At the DFT (r2SCAN) level, the (11-21) OsScGe surface (P-62m) (2 Ge termination above 2 Sc) shows a work function φ of 4.11 eV.
At the DFT (r2SCAN) level, a (11-20) film of WMoGe2 (about 10 Å thick, with As for the outermost Ge) shows a work function φ of 4.41 eV.
At the DFT (r2SCAN) level, the (0001) Mn6ZrGe6 surface (P6/mmm) (2 Ge termination above Ge) shows a work function φ of 5.07 eV.
At the DFT (r2SCAN) level, the (10-10) Os3Sc3Ge2B surface (P-62m) shows a work function φ of 4.04 eV.
At the DFT (r2SCAN) level, the (101) InCo6Ge surface (P4/mmm) shows a work function φ of 4.31 eV.
According to DFT (r2SCAN), the (130) ZnPdSc surface (Cmcm) has a work function φ of 3.77 eV.
According to DFT (r2SCAN), the (101) V5SiC2 surface (I4/mcm) (V termination above V and C) has a work function φ of 3.66 eV.
According to DFT (r2SCAN), the (111) surface of gamma′-Ni3Al (Pm-3m) (ending in Ni3Al over Ni3Al) has a work function φ of 4.84 eV.
According to DFT (r2SCAN), the (110) VTaHfN surface (P4/nmm) has a work function φ of 3.84 eV.
At the HSE12s level, the (10-10) IrSc6As2 surface (P-62m) (t_film = 19.0 Å) shows a work function φ of 3.01 eV.
At the r²SCAN+rVV10+SOC level, the (110) Y4CN surface (Imma) (t_film = 5.0 Å) shows a work function φ of 2.71 eV.
According to DFT (r2SCAN), the (011) Nb7B4C4 surface (Immm) (B termination above B and Nb) has a work function φ of 3.96 eV.